According to r2SCAN+rVV10, trigonal titanium tantalum sulfide TiTa₂S₆ (space group P3̄1m, #162) has a total magnetic moment per formula unit of 0.00 μB.
At the DFT-r2SCAN level, hexagonal intermetallic PaRh₂Ga (space group P6₃/mmc, #194) shows a total magnetic moment per formula unit of 0.00 μB.
According to DFT-r2SCAN, AcGe3 (space group P63/mmc) has a total magnetic moment per formula unit of 0.00 μB.
According to HSEsol, rhombohedral barium scandium iron oxide BaSc₂FeO₆ (space group R3̄, #148) (remark: another spin order may be lower) has a total magnetic moment per formula unit of 2.0 μB.
According to r2SCAN+rVV10, tetragonal potassium indium bismuth arsenide K₂In₂BiAs (space group P4mm, #99) has a total magnetic moment per formula unit of 0.00 μB.
According to DFT-HSE06, tetragonal strontium molybdenum fluoride SrMoF₆ (space group I4/m, #87) (remark: other calculations of this phase find no net moment) has a total magnetic moment per formula unit of 2.0 μB.
According to DFT-r2SCAN, triclinic AgP₃Si₁₆Sn₁₂ (space group P1, #1) has a total magnetic moment per formula unit of 0.00 μB.
According to DFT-r2SCAN, L10 AlMn has a total magnetic moment per formula unit of 0.00 μB.
According to DFT-r2SCAN, tetragonal As₃Sc₄Se (space group I4/mmm, #139) has a total magnetic moment per formula unit of 0.00 μB.
At the DFT-r2SCAN level, Ba3BeZn2Si3 (space group P-62m) shows a total magnetic moment per formula unit of 0.00 μB.
According to RPBE+U, hexagonal Gd₂O₃ (space group P3̄m1, #164) (remark: other calculations of this phase find no net moment) has a total magnetic moment per formula unit of 14.0 μB.
According to r2SCAN+U, monoclinic iron ruthenium technetium oxide FeRuTcO₆ (space group C2, #5) has a total magnetic moment per formula unit of 5.00 μB.
According to DFT-PBEsol, Ce2CuO4 (space group Cmce) (remark: another spin order may be lower) has a total magnetic moment per formula unit of 1.44 μB.
According to DFT-r2SCAN, monoclinic intermetallic CoNi₅Rh₄ (space group C2/m, #12) has a total magnetic moment per formula unit of 9.93 μB.
At the DFT-r2SCAN level, cubic intermetallic ScIr₂Zn (space group Fm3̄m, #225) shows a total magnetic moment per formula unit of 0.00 μB.
According to DFT-r2SCAN, Ca3ScMg4 (space group P4/mmm) has a total magnetic moment per formula unit of 0.26 μB.
According to DFT-HSE06, hexagonal Mn₃S₂Te (space group P6₃mc, #186) (remark: another spin order may be lower) has a total magnetic moment per formula unit of 15.0 μB.
At the r2SCAN+rVV10 level, tetragonal magnesium zinc antimonide Mg₂ZnSb₆ (space group I4₁22, #98) shows a total magnetic moment per formula unit of 0.00 μB.
According to DFT-PBEsol, monoclinic Cl₃Cr₂F₂I₃Tl₄ (space group C2, #5) (remark: another spin order may be lower) has a total magnetic moment per formula unit of 8.00 μB.
According to DFT-r2SCAN, K2B2VO6 (space group R-3m) has a total magnetic moment per formula unit of 1.0 μB.
According to DFT-r2SCAN, tetragonal BaGePPd₂ (space group P4/nmm, #129) has a total magnetic moment per formula unit of 0.00 μB.
According to DFT-r2SCAN, tetragonal barium cobalt nickel phosphide BaCoNiP₂ (space group I4̄m2, #119) (remark: other calculations of this phase find no net moment) has a total magnetic moment per formula unit of 1.56 μB.
At the DFT-r2SCAN level, Ag5F6 (space group C2/m) shows a total magnetic moment per formula unit of 0.00 μB.
According to SOGGA, monoclinic strontium manganese nickel germanide SrMnNiGe₂ (space group C2, #5) (remark: another spin order may be lower) has a total magnetic moment per formula unit of 3.22 μB.